DFT results

r2SCAN with HSE06 band edges run on monoclinic Ir2GaBiS6 (space group P21/m), Mg at the Ga position, at the chemical potential limit most favorable to the defect finished: formation energy with the Fermi level at midgap = 0.63 eV
r2SCAN with HSE06 band edges run on monoclinic TaLaO4, vacant Ta site, at the chemical potential limit most favorable to the defect (remark: further charges may be stable) finished: formation energy with the Fermi level at midgap = 4.06 eV
r2SCAN+rVV10 with HSE06 band edges run on monoclinic Bi3LaTe6 (space group P21/m), N at the Te position, crystallographic site 2e at (0.97, 0.25, 0.11), synthesis conditions most favoring the defect finished: formation energy with the Fermi level at midgap = 2.28 eV
r2SCAN+rVV10 with HSE06 band edges run on β-GaS (space group P63/mmc), N on S's site, in the growth that favours it most finished: formation energy with the Fermi level at midgap = 1.56 eV
r2SCAN with HSE06 band edges run on chalcopyrite AlAgS2, S self-interstitial, at the chemical potential limit most favorable to the defect finished: formation energy with the Fermi level at midgap = 1.72 eV
r2SCAN with HSE06 band edges run on hexagonal La2O3 (space group P-3m1), Pd at the La position, at the chemical potential limit most favorable to the defect (remark: further charges may be stable) finished: formation energy with the Fermi level at midgap = 0.97 eV
r2SCAN with HSE06 band edges run on orthorhombic Y2S3 (space group Pnma), Li interstitial, at the chemical potential limit most favorable to the defect finished: formation energy with the Fermi level at midgap = -0.54 eV
r2SCAN with HSE06 band edges run on Ca3Si8P14 (space group P21/c), C on P's site, site 4e at 0.42 0.68 0.72, in the growth that favours it most finished: formation energy with the Fermi level at midgap = 1.30 eV
r2SCAN+rVV10 with HSE06 band edges run on rhombohedral InBr3 (space group R-3), Zn at the In position, at the chemical potential limit most favorable to the defect finished: formation energy with the Fermi level at midgap = 1.28 eV
r2SCAN with HSE06 band edges run on rhombohedral TlCdN3O6 (space group R3), vacant Cd site, in equilibrium with the host's decomposition products (remark: further charges may be stable) finished: formation energy with the Fermi level at midgap = 1.55 eV
r2SCAN with HSE06 band edges run on rhombohedral GaF3 (space group R-3c), Si at the Ga position, at the chemical potential limit most favorable to the defect (remark: further charges may be stable) finished: formation energy with the Fermi level at midgap = -1.54 eV
r2SCAN with HSE06 band edges run on monoclinic CdCu2SiSe2S2 (space group C2), N at the Se position, at the chemical potential limit most favorable to the defect (remark: further charges may be stable) finished: formation energy with the Fermi level at midgap = 2.75 eV
r2SCAN+rVV10 with HSE06 band edges run on orthorhombic SnZnBaS4 (space group Fdd2), F at the S position, 16b site (0.13, 0.46, 0.88), under growth conditions most favorable to the defect finished: formation energy with the Fermi level at midgap = 1.68 eV
r2SCAN+rVV10 with HSE06 band edges run on rhombohedral MgGeTe2 (space group R-3m), Mg-on-Ge antisite defect, at the chemical potential limit most favorable to the defect (remark: Its formation energy is below zero at every Fermi level, so either the crystal takes up this defect in bulk, or a competing phase that would limit it isn't listed) finished: formation energy with the Fermi level at midgap = -0.46 eV
r2SCAN with HSE06 band edges run on ZnWN2 (space group P63/mmc), Li on Zn's site, in equilibrium with the phases into which the crystal would decompose (remark: Its formation energy is below zero at every Fermi level, so either the crystal takes up this defect in bulk, or a competing phase that would limit it isn't listed) finished: formation energy with the Fermi level at midgap = -1.20 eV
r2SCAN+rVV10 with HSE06 band edges run on Mg2ZnTe3 (space group Cc), Al on Zn's site, in the growth that favours it most finished: formation energy with the Fermi level at midgap = 0.13 eV
r2SCAN+rVV10 with HSE06 band edges run on bulk Janus 2H-MoSeS, Re at the Mo position, at the chemical potential limit most favorable to the defect finished: formation energy with the Fermi level at midgap = 0.73 eV
r2SCAN with HSE06 band edges run on trigonal Mo3InLiO8 (space group P3m1), Mo-on-In antisite defect, at the chemical potential limit most favorable to the defect (remark: further charges may be stable) finished: formation energy with the Fermi level at midgap = -0.04 eV
r2SCAN with HSE06 band edges run on BaBi2B4O10 (space group P21/c), interstitial H, in the growth that favours it most finished: formation energy with the Fermi level at midgap = 1.00 eV
r2SCAN+rVV10 with HSE06 band edges run on triclinic C11H10Cu2I2N2S (space group P-1), vacant N site, chemical potentials from equilibrium with the compound's decomposition products, position 2i, (x, y, z) = (0.13, 0.42, 0.38) (remark: further charges may be stable) finished: formation energy with the Fermi level at midgap = 1.40 eV
r2SCAN+rVV10 with HSE06 band edges run on monoclinic K3BAs2 (space group C2/c), K self-interstitial, at the chemical potential limit most favorable to the defect finished: formation energy with the Fermi level at midgap = 0.79 eV
r2SCAN with HSE06 band edges run on tetragonal Bi2TbO4Br (space group P4/mmm), vacant Tb site, at the chemical potential limit most favorable to the defect (remark: further charges may be stable) finished: formation energy with the Fermi level at midgap = 4.90 eV
r2SCAN with HSE06 band edges run on perovskite SrHfS3 (space group Pnma), F on S's site, site 4c at 0.48 0.25 0.59, in the growth that favours it most finished: formation energy with the Fermi level at midgap = -0.18 eV
r2SCAN with HSE06 band edges run on LaY7O12 (space group C2/c), Ni on Y's site, site 8f at 0.22 0.25 0.72, in the growth that favours it most (remark: further charges may be stable) finished: formation energy with the Fermi level at midgap = 1.75 eV